formula; symmetry; functional; result
Ag3CuSn4; P-3m1, trigonal; DFT (PBE); "unit cell volume 181.8 Å³; number of atoms in the cell 8"
B8P2As2Bi3Sb; Pm, monoclinic; PET-OMAD-S (machine-learned potential); "cell volume V (Z = 1) 254.2 Å³; volume per atom 15.89 Å³"
Sc2Ti3Ge4; Pnma; DFT (r2SCAN); "conventional cell volume 623.5 Å³; number of formula units Z 4; volume per atom 17.32 Å³"
Ta4ZnPd5; Cmmm; DFT (r2SCAN); "unit cell volume 316.5 Å³; number of atoms in the cell 20"
Sc2Zr3S7; C2/m; DFT (r2SCAN); cell volume V (24 atoms) 483.6 Å³
Ag2HgSiO4; I-42m, tetragonal; DFT (PBEsol); "conventional cell volume 228.3 Å³; number of atoms in the cell 16"
In3SbS6; P21/m, monoclinic; r²SCAN+rVV10; cell volume (Z = 2) 459.4 Å³
YMoO3; Pnma, orthorhombic; r²SCAN+U; "unit cell volume 247.4 Å³; number of atoms in the cell 20"
Li2CuSb; F-43m, cubic; DFT (r2SCAN); cell volume V (16 atoms) 249.8 Å³
Pt2CuAl6; P-3m1, trigonal; DFT (r2SCAN); "volume of the unit cell (9 atoms) 150.2 Å³; volume per atom 16.68 Å³"
Ca3SSe2; Immm, orthorhombic; DFT (r2SCAN); volume of the unit cell (12 atoms) 301.3 Å³
BiSb; R3m, rhombohedral; PET-MAD-S 1.6 (machine-learned potential); cell volume V (hexagonal axes, 6 atoms) 206.1 Å³